Computed values

With DFT (PBEsol), we obtain for AlAs a mean electronic relative permittivity of 9.597, a long-wavelength refractive index (mean over directions) of 3.098 and a birefringence (extraordinary less ordinary index) of 0.000. Experimentally, it has an electronic permittivity of 8.2 (zinc-blende) and a refractive index of 3.178 (zincblende, 300 K).